Calculated properties

SrB5C2N3 (Cmcm) | r²SCAN | net moment per formula unit 0.00 μB
KBi(CO3)2 (R-3) | r²SCAN | net magnetic moment 0.00 μB/formula unit
lead telluride (PbTe) (R-3m) | r²SCAN | magnetic moment per formula unit 0.00 μB
vanadium oxide (V2O5) (P4/nmm) | r2SCAN+rVV10 | net moment per formula unit 0.00 μB
LaPdCu intermetallic (P-62m) | r²SCAN | magnetic moment per formula unit 0.00 μB
manganese cobalt antimonide (Mn2CoSb) (Cmcm) | r²SCAN (remark: the magnetic order is undecided) | net moment 9.69 μB/formula unit
manganese titanium oxide (Mn2TiO6) (Cm) | r2SCAN+U (remark: the magnetic order is undecided) | total magnetic moment 4.00 μB/formula unit
PaVSiO6 (P312) | r²SCAN | magnetic moment 0.00 μB per formula unit